Simulation summary

Crystal  Theory  Net magnetic moment [μB/formula unit]
Heusler InMnAu2  HSE06 hybrid DFT  4.36